Computed values

1. VCe3O6 (R-3, no. 148): Boltzmann equation in r2SCAN share of the lattice thermal conductivity that is tunnelling between modes at 300 K by the Boltzmann equation in r2SCAN 5.68 %, mean width of the phonons, as a share of their frequency, at 300 K by the Boltzmann equation in r2SCAN 1.69 %
2. Al2Mg2S5 (P-3m1, no. 164): Boltzmann equation in r2SCAN+rVV10 share of the lattice thermal conductivity that is tunnelling between modes at 300 K by the Boltzmann equation in r2SCAN 1.69 %, mean width of the phonons, as a share of their frequency, at 300 K by the Boltzmann equation in r2SCAN 1.26 %
3. SnGa2ZnN4 (Pc, no. 7): Boltzmann equation in r2SCAN share of the lattice thermal conductivity that is tunnelling between modes at 300 K by the Boltzmann equation in r2SCAN 0.20 %, ratio of the best direction's lattice thermal conductivity to the worst's at 300 K by the Boltzmann equation in r2SCAN 1.12, lattice thermal conductivity in its worst direction at 300 K by the Boltzmann equation in r2SCAN 59.75 W/(m K), mean width of the phonons, as a share of their frequency, at 300 K by the Boltzmann equation in r2SCAN 0.37 %, mean lattice thermal conductivity in r2SCAN at 300 K 62.3 W/(m K)